First-principles data

When orthorhombic C1 N2 Si1 Ta4 in Pmm2 is calculated with HISS, the conventional cell volume (Z = 1) is 97.82 Å³ and the volume per atom is 12.23 Å³.
When rhombohedral zinc aluminum gallium selenide Zn2AlGa3Se8 in R-3m is calculated with MACE-MPA-0+D3(BJ) (machine-learned potential), the volume of the unit cell (hexagonal axes) is 899.6 Å³ and the number of formula units Z is 3.
When rhombohedral lithium palladium hydride Li2PdH in R-3m is calculated with r2SCAN, the volume of the conventional unit cell (hexagonal axes) is 130.0 Å³ and the number of atoms in the cell is 12.
We ran r²SCAN+rVV10 on rhombohedral potassium mercury zirconium iodide K2HgZrI6 in R3 and found that its volume of the unit cell (hexagonal axes, Z = 3) is 1301 Å³.
When tetragonal aluminum indium oxide AlInO2 in I4mm is calculated with BLYP, the unit cell volume is 130.0 Å³ and the number of formula units Z is 2.
We ran PBEsol on rhombohedral Co3 Fe1 Ge1 Si3 in R3 and found that its unit-cell volume (hexagonal axes) is 262.7 Å³, its number of atoms in the cell is 24 and its volume per atom is 10.95 Å³.
When Ti4V2Ga3 in C2/m is calculated with r2SCAN, the cell volume V (18 atoms) is 279.4 Å³.
We ran PBE on CuAu-ordered InGaP2 in P-4m2 and found that its unit cell volume (4 atoms) is 94.17 Å³.
When monoclinic Al2 Mg3 N8 Si3 in Pm is calculated with PBEsol, the cell volume is 169.5 Å³ and the number of atoms in the cell is 16.
When trigonal Cr1 O8 Rb1 Se2 in P-3 is calculated with r2SCAN, the unit cell volume is 182.6 Å³ and the number of atoms in the cell is 12.
When τ-boride Zr2Co21B6 is calculated with r2SCAN, the volume of the conventional unit cell is 1172 Å³, the number of formula units Z is 4 and the volume per atom is 10.10 Å³.
We ran PBEsol on cubic indium oxide In3O4 in Fd-3m and found that its unit-cell volume is 794.1 Å³, its number of atoms in the cell is 56 and its volume per atom is 14.18 Å³.